First-principles data

PET-MAD-S 1.6 (machine-learned potential) gives LiCuAl2SeTe3 (P1) a unit cell volume (Z = 1) of 215.0 Å³ and a volume per atom of 26.87 Å³.
rev-vdW-DF2 gives Ag2PbBiI (P3m1) a unit cell volume (5 atoms) of 155.4 Å³ and a volume per atom of 31.09 Å³.
r2SCAN+rVV10 gives MnIn<sub>2</sub>Se<sub>3</sub>S (P1, No. 1) a unit cell volume of 188.0 Å³, a number of atoms in the cell of 7 and a volume per atom of 26.86 Å³.
r2SCAN+U gives Fr<sub>2</sub>NaTiF<sub>6</sub> (C2/m, No. 12) a unit cell volume of 731.2 Å³ and a number of formula units Z of 4.
r2SCAN gives Mg6AgIn3 (P21/m) a unit cell volume of 433.0 Å³, a number of formula units Z of 2 and a volume per atom of 21.65 Å³.
r2SCAN gives Cs<sub>2</sub>MgSnCl<sub>6</sub> (Fm-3m, No. 225) a unit cell volume (Z = 4) of 1199 Å³ and a volume per atom of 29.98 Å³.
PBE predicts that InAl<sub>2</sub>P<sub>3</sub> (P3m1, No. 156) has a unit cell volume of 135.7 Å³ and a number of formula units Z of 1.
r2SCAN gives Co7Ni8Ga (Cmmm) a unit cell volume (32 atoms) of 344.6 Å³.